First-principles data

## InGa3Se3S (space group P3m1)
vdW-DF-cx results
atomic volume: 25.0 Å3/atom